DFT results

Task: estimate the HISS+SOC result for Hf6Bi2As in P-62m.
Answer: unit cell volume 193.2 Å³, number of formula units Z 1 and volume per atom 21.47 Å³

Q: What does GGA-PBEsol give for Hf2V2CN3 in Cmmm?
A: The unit cell volume is 165.0 Å³, the number of atoms in the cell is 16 and the volume per atom is 10.31 Å³.

Task: estimate the r²SCAN result for La2Ni3AlSi4 in P-4m2.
Answer: unit cell volume 166.6 Å³, number of formula units Z 1 and volume per atom 16.66 Å³

Q: What does HSEsol give for Mg2CdSe3 in Cc?
A: The cell volume (Z = 4) is 636.5 Å³.

Q: What does r²SCAN give for ZnMn2Te4 in Fd-3m?
A: The volume of the unit cell is 1534 Å³ and the number of formula units Z is 8.

Task: estimate the r²SCAN result for ScGe2SbSe5 in Cm.
Answer: volume of the unit cell (18 atoms) 456.7 Å³

Task: estimate the MACE-MPA-0 (machine-learned potential) result for Fe4Pt3Ni in Pmmm.
Answer: unit cell volume (Z = 1) 108.0 Å³

Q: What does r²SCAN give for Ta2CoNi3 in R-3m?
A: The unit cell volume (hexagonal axes, Z = 3) is 225.6 Å³.

Task: estimate the HSE03 result for La2NiTe in R-3m.
Answer: unit cell volume (hexagonal axes) 357.0 Å³, number of atoms in the cell 12 and volume per atom 29.75 Å³

Q: What does r²SCAN give for LiNi8Ga3O16 in C2?
A: The volume of the unit cell (Z = 2) is 544.9 Å³.

Q: What does SCAN give for Ga4CN2O in I-42m?
A: The unit cell volume (Z = 2) is 188.1 Å³ and the volume per atom is 11.75 Å³.

Q: What does r²SCAN give for YNiPd2Ga4 in R-3m?
A: The cell volume V (hexagonal axes, 24 atoms) is 392.4 Å³ and the volume per atom is 16.35 Å³.

Task: estimate the r²SCAN result for CsNa2AuO2 in Pnnm.
Answer: cell volume (12 atoms) 239.0 Å³ and volume per atom 19.92 Å³

Task: estimate the LDA result for WTi5C6 in C2/m.
Answer: cell volume (Z = 2) 232.9 Å³ and volume per atom 9.706 Å³

Q: What does r²SCAN give for Ba2TeF2 in P-3m1?
A: The unit cell volume (Z = 1) is 145.0 Å³.

Task: estimate the LDA result for In2Al2PSb3 in Pmm2.
Answer: unit cell volume (8 atoms) 228.3 Å³

Q: What does PBE+D3(BJ) give for BiSbSe3 in R3m?
A: The unit-cell volume (hexagonal axes) is 407.5 Å³ and the number of formula units Z is 3.

Q: What does SevenNet-l3i5 (machine-learned potential) give for FeCoNiAl in P4mm?
A: The conventional cell volume (4 atoms) is 46.33 Å³.

Task: estimate the r²SCAN result for AgMnAuAsTe4 in I-4.
Answer: volume of the unit cell 503.1 Å³ and number of atoms in the cell 16

Q: What does GGA-PBEsol give for Sc3In3Sn2GeAl3 in P-1?
A: The volume of the conventional unit cell (Z = 1) is 242.3 Å³.

Task: estimate the r²SCAN result for TiAgZn4 in P4/mmm.
Answer: unit cell volume 89.58 Å³ and number of formula units Z 1

Q: What does revTPSS give for TmNi2B2C in I4/mmm?
A: The unit cell volume is 124.6 Å³ and the number of formula units Z is 2.

Q: What does EAM (force field) give for α-Ti?
A: The unit cell volume is 35.34 Å³ and the number of atoms in the cell is 2.

Task: estimate the GGA-PBEsol result for In3NP2 in P3m1.
Answer: cell volume (Z = 1) 131.4 Å³